r²SCAN gives α-PdBi2 (C2/m) a volume of the unit cell (Z = 4) of 308.0 Å³ and a volume per atom of 25.67 Å³. r²SCAN+SOC predicts that RuVMoC (P-3m1, No. 164) has a unit cell volume of 96.69 Å³ and a number of atoms in the cell of 8. DFT-LDA gives Sb5Al2P2As5 (R3m) a volume of the unit cell (hexagonal axes, 42 atoms) of 1179 Å³ and a volume per atom of 28.07 Å³. r²SCAN predicts that Al2Au5Sr (Immm, No. 71) has a cell volume of 325.1 Å³, a number of atoms in the cell of 16 and a volume per atom of 20.32 Å³. GGA-PBEsol predicts that Zn2Cd2STe3 (Pm, No. 6) has a cell volume V of 228.8 Å³ and a number of formula units Z of 1. r²SCAN gives Ca3BaO4 (P4/mmm, No. 123) a unit cell volume of 128.2 Å³ and a number of formula units Z of 1. GGA-PBEsol gives GaScY2N4 (R3m, No. 160) a cell volume (hexagonal axes) of 294.3 Å³ and a number of formula units Z of 3. r²SCAN+D3(BJ)-ATM predicts that C4H2N2O4 (P2_1/c, No. 14) has a cell volume V (Z = 2) of 231.7 Å³. r²SCAN predicts that FePd2 (P-3m1) has a unit-cell volume of 42.60 Å³ and a number of formula units Z of 1. r²SCAN predicts that Al2Ga3Sb5 (R3m, No. 160) has a cell volume (hexagonal axes) of 873.0 Å³, a number of formula units Z of 3 and a volume per atom of 29.10 Å³. rev-vdW-DF2 predicts that PtHfGe (Pnma, No. 62) has a cell volume (Z = 4) of 204.3 Å³ and a volume per atom of 17.02 Å³. GGA-PBE gives BeNiCaN (P4/nmm, No. 129) a volume of the conventional unit cell of 104.6 Å³ and a number of formula units Z of 2. GGA-PBEsol gives Li6ZrSn (Amm2) a cell volume V (Z = 2) of 305.7 Å³ and a volume per atom of 19.11 Å³. vdW-DF3-opt2 predicts that bixbyite indium oxide (Ia-3, No. 206) has a unit cell volume (Z = 16) of 1064 Å³. r²SCAN+rVV10 gives Pb8SSe7 (Pmmm, No. 47) a conventional cell volume (16 atoms) of 456.3 Å³. rSCAN predicts that PtCo2V3 (P4/mmm, No. 123) has a cell volume (6 atoms) of 73.91 Å³. r²SCAN predicts that Hg3MgSTe3 (Pmm2, No. 25) has a volume of the conventional unit cell of 256.6 Å³ and a number of formula units Z of 1. GGA-PBEsol gives GaAlPSb (Pmm2) a conventional cell volume of 97.12 Å³, a number of formula units Z of 1 and a volume per atom of 24.28 Å³. GGA-PBE gives MoVNbTi (F-43m, No. 216) a cell volume (Z = 4) of 258.4 Å³ and a volume per atom of 16.15 Å³. r²SCAN gives FeNb4Si (P4/mcc, No. 124) a volume of the conventional unit cell of 194.2 Å³ and a number of atoms in the cell of 12. GGA-PBEsol gives uranium diarsenide (P4/nmm, No. 129) a conventional cell volume (Z = 2) of 121.0 Å³ and a volume per atom of 20.17 Å³. GGA-PBEsol predicts that ZrTi5VN7 (R3m, No. 160) has a cell volume (hexagonal axes, 42 atoms) of 399.6 Å³. MACE-MPA-0 (machine-learned potential) gives GaAuS2 (C2/m, No. 12) a volume of the unit cell (Z = 2) of 152.7 Å³ and a volume per atom of 19.09 Å³. PET-MAD-S 1.6 (machine-learned potential) predicts that Si4Ge3C (Cm, No. 8) has a unit-cell volume of 290.2 Å³, a number of atoms in the cell of 16 and a volume per atom of 18.14 Å³.